Calculated properties

Within r2SCAN meta-GGA, the (213) surface of GeO2 (I41/amd) is found to have a surface energy of 1.14 J/m2.
Zn3Ni2Ca4(010) (C2/m, no. 12) (outermost layer Zn3Ni2Ca4, subsurface Zn3Ni2Ca4) was studied in r2SCAN meta-GGA, where its surface energy equals 0.97 J/m2.